{"formula": "BiSb₃Se₃Te₃", "sg": "R3m, No. 160", "xc": "r2SCAN+D3(BJ)", "conventional cell volume (hexagonal axes, Z = 3) [Å³]": 908.9, "volume per atom [Å³]": 30.30}
{"formula": "Ca2H3Br", "sg": "P-3m1", "xc": "GGA-PBEsol", "volume of the conventional unit cell (Z = 1) [Å³]": 86.77, "volume per atom [Å³]": 14.46}
{"formula": "Ca₂LaS₃", "sg": "P-3m1, No. 164", "xc": "GGA-PBEsol", "unit-cell volume [Å³]": 138.1, "number of atoms in the cell": 6}
{"formula": "Hf2Ni3Si4", "sg": "P-3m1", "xc": "MACE-MPA-0 (machine-learned potential)", "unit cell volume (9 atoms) [Å³]": 137.6}